Computed values

| Compound | Space group | Theory | Unit cell volume (hexagonal axes) [Å³] | Number of atoms in the cell |
|---|---|---|---|---|
| rhombohedral Al₇As₇ClGa₆MoSb₆ | No. 146 | r²SCAN+rVV10 | 2167 | 84 |